NaBeBi (No. 194)
functional: BEEF-vdW
lowest ω_opt(Γ) (< 0 if imaginary): 31.00 cm-1

4H-silicon carbide, copper interstitial migration, charge state +1
functional: r2SCAN meta-GGA
remark: this method missed its lab check
migration energy Em for 3D transport: 1.67 eV